BaZnIn6 in P4/mmm was studied in r²SCAN, where its mean formation energy of a set of vacancies equals 0.34 eV.